r²SCAN run on GaMnZr (Amm2) finished: total magnetic moment per formula unit = 0.00 μB
r²SCAN run on Pt4MoV (P4/mmm) finished: total spin moment = 0.00 μB per formula unit
r²SCAN+U run on WAgO4 (P-1) finished: net moment = 0.00 μB per formula unit
GGA-PBE run on Sn6Co6Lu (P6/mmm) finished: net moment per formula unit = 0.01 μB
r²SCAN+rVV10 run on Ca4BaTe5 (P63/mmc) finished: net magnetic moment = 0.00 μB/formula unit
r²SCAN run on Cu4La (I-4m2) finished: magnetic moment = 0.00 μB per formula unit
GGA-PBEsol run on ZrMn2GeO6 (R3) finished: magnetic moment per formula unit = 0.00 μB
r²SCAN run on AgTi2ZrN (P4/mmm) finished: magnetic moment = 0.00 μB/formula unit
r²SCAN run on Bi2HgAu2Cs2 (C2/m) finished: total spin moment = 0.00 μB/formula unit
GGA-PBEsol run on CrBaS2O8 (R-3) (remark: another spin order may be lower) finished: magnetic moment = 4.00 μB/formula unit
AM05 run on CuFeAg2As2O8 (P-4) (remark: doubtful: the cells may be in different spin or electronic states, so their differences needn't come from the stated change; another spin order may be lower) finished: magnetic moment = 4.41 μB per formula unit
r²SCAN+rVV10 run on VAgNa4Cl8 (Cmmm) (remark: the magnetic order is undecided) finished: total magnetic moment per formula unit = 0.00 μB